[PBEsol+DMFT] hexagonal SnTi2N [No. 194], -1% isotropic strain within the (0001) plane: linear specific heat coefficient γ = 10.416 mJ/(mol K²)
[PBEsol+DMFT] tetragonal Ga3Ru2 [No. 139]: linear specific heat coefficient γ = 4.580 mJ/(mol K²)
[PBEsol+DMFT] tetragonal Co5Y2P2 [No. 123], -1.5% isotropic strain within the (001) plane: linear specific heat coefficient γ = 21.384 mJ/(mol K²)
[PBEsol+DMFT] monoclinic Ni8Pt2Co [No. 12]: linear specific heat coefficient γ = 212.4 mJ/(mol K²)
[PBEsol+DMFT] cubic ZnRhSb [No. 216]: linear specific heat coefficient γ = 3.783 mJ/(mol K²)
[PBEsol+DMFT] tetragonal Ni2V [No. 139]: linear specific heat coefficient γ = 7.158 mJ/(mol K²)
[PBEsol+DMFT] L12 Pd3Ti [No. 221]: linear specific heat coefficient γ = 4.012 mJ/(mol K²)
[PBEsol+DMFT] rhombohedral PtPd2CoTe6 [No. 148]: linear specific heat coefficient γ = 12.09 mJ/(mol K²)